DFT results

- FePdPt2O6 [Cmmm]: r2SCAN+U single-crystal elastic constant C11 351 GPa, single-crystal elastic constant C12 157 GPa, single-crystal elastic constant C13 126 GPa, single-crystal elastic constant C22 363 GPa, single-crystal elastic constant C23 153 GPa, single-crystal elastic constant C33 355 GPa